Simulation summary

1. HfSn2O6 (Cm): r²SCAN mean distance from the Sn site to its 6 nearest neighbours 2.073 Å
2. Sn7S5Se2 (C2/m): r²SCAN mean distance from the Sn site to its 6 nearest neighbours 2.936 Å